First-principles data

Cs2AgIrCl6 [Fm-3m]; vdW-DF-cx; unit cell volume (40 atoms) 1016 Å³
Cu2HgSnTe2Se2 [Fmm2]; MACE-MPA-0 (machine-learned potential); unit cell volume 910.1 Å³; number of atoms in the cell 32; volume per atom 28.44 Å³
LiNbO3-type zinc metagermanate; GGA-PBEsol; unit cell volume (hexagonal axes) 287.4 Å³; number of atoms in the cell 30
Ti2Pt2GaBi [I-42d]; r²SCAN; unit cell volume 466.6 Å³; number of atoms in the cell 24
Ba2Ag4Zn3In [P-4m2]; r²SCAN; unit cell volume (Z = 1) 241.8 Å³
Zr2SeS [C2/c]; GGA-PBEsol; unit cell volume 295.7 Å³; number of formula units Z 4; volume per atom 18.48 Å³
W5Si2 [I4/mmm]; r²SCAN; unit cell volume (Z = 22) 2282 Å³; volume per atom 14.82 Å³
WMoGeSi3 [Pm]; optB88-vdW; unit cell volume 172.2 Å³; number of formula units Z 2